Calculated properties

Q: What does r2SCAN+U give for Fr2LiCr3F12 [R-3m]?
A: The magnetic ordering (Curie) temperature is 0.77 K, the molecular-field ordering temperature is 1.0 K, the paramagnetic Curie–Weiss temperature is 1.0 K, the spin wave (SW) bandwidth WSW is 0.32 meV, the magnon stiffness is 1.4 meV Å² and the micromagnetic exchange constant is 0.02 pJ/m.

Task: estimate the r2SCAN+U result for tetragonal MnCrTiO6 [#102].
Answer: magnetic ordering (Curie) temperature 106 K, molecular-field ordering temperature 171 K, paramagnetic Curie–Weiss temperature 146 K, spin wave (SW) bandwidth WSW 71 meV, magnon stiffness 57 meV Å² and micromagnetic exchange constant 1.3 pJ/m

Q: What does DFT-r2SCAN give for MgRhF6 [R-3]?
A: The magnetic ordering (Curie) temperature is 1.9 K, the molecular-field ordering temperature is 2.8 K, the paramagnetic Curie–Weiss temperature is 2.8 K, the spin wave (SW) bandwidth WSW is 3.0 meV, the magnon stiffness is 4.5 meV Å² and the micromagnetic exchange constant is 0.02 pJ/m.

Q: What does DFT-r2SCAN give for rhombohedral NiCo2PdTe6 [#146]?
A: The magnetic ordering (Curie) temperature is 258 K, the molecular-field ordering temperature is 348 K, the paramagnetic Curie–Weiss temperature is 348 K and the spin wave (SW) bandwidth WSW is 390 meV.

Q: What does DFT-r2SCAN give for monoclinic CaV4S8 [#8]?
A: The magnetic ordering (Curie) temperature is 250 K, the molecular-field ordering temperature is 782 K, the paramagnetic Curie–Weiss temperature is 720 K, the spin wave (SW) bandwidth WSW is 482 meV, the magnon stiffness is 139 meV Å² and the micromagnetic exchange constant is 1.2 pJ/m.